Calculated properties

When cubic Lu$_{4}$NO$_{3}$ in Pm$\bar{3}$m is calculated with GGA-PBEsol, the ΔH$_{f}$ is -2.6 eV/atom. We ran r²SCAN on Ca4Al5 in P63/mmc and found that its shortest Al–Al distance is 2.73 angstrom and its nearest-neighbour Ca–Al distance is 3.12 angstrom. We ran PBE+D3 on alpha-P4S3 in Pnma and found that its calculated minimum direct band gap is 2.26 eV. We ran r²SCAN on orthorhombic Hf$_{3}$TaGa$_{2}$ (110) in Fmm2 and found that its surface energy per unit area is 2.2 J/m^2. We ran r2SCAN+U on trigonal CaMnTeO$_{6}$ in P312 (at 300 K) and found that its frequency ω at which the normalized cumulative κ$_{L}$ reaches 50% is 92 cm-1 and its frequency ω at which the normalized cumulative κ$_{L}$ reaches 90% is 187 cm-1. When the Ti$_{2}$C(111)/CaF$_{2}$(111) interface is calculated with r2SCAN+rVV10 (remark: this method failed a lab check: work of separation), the work of separation (WoS) is 1.30 J/m^2. We ran HSE on Al on Si's site next to P on Si's site in HfSiO4 in I41/amd (remark: Al_Si–P_Si(-2) has rearranged away from the named sites; Al_Si–P_Si(-4) has rearranged away from the named sites; some electrons of Al_Si–P_Si(-4) may be the host's own) and found that its trap level E$_{t}$ − E$_{v}$ (4−/2−) is 6.76 eV and its trap depth E$_{c}$ − E$_{t}$ (4−/2−) is 0.48 eV. When YbRu4B4 in I41/acd is calculated with r²SCAN, the absolute local spin moment on Yb including SOC is 0.39 μB. We ran r2SCAN+rVV10 on monoclinic InSrBr2Cl in P21/m and found that its m$_{h}$* along b is 4.5 m_e, its effective mass of holes at 4° to the a-axis is 5.2 m_e and its effective mass of holes at 4° to the ab-plane normal is 16 m_e. We ran r²SCAN on monoclinic Hf$_{4}$Ni$_{2}$Ga$_{5}$ in P2/m and found that its mean imaginary part of the interband dielectric function from 800 to 2500 nm is 38. When Ni2CuAl5 in P2 is calculated with r²SCAN, the mean distance between the copper site and the 12 closest atoms is 2.639 angstrom. We ran r2SCAN+U on monoclinic GaVF$_{4}$ in C2/c and found that its absolute difference between majority- and minority-spin VBM energies is 0.02 eV and its absolute difference between majority- and minority-spin CBM energies is 1.31 eV.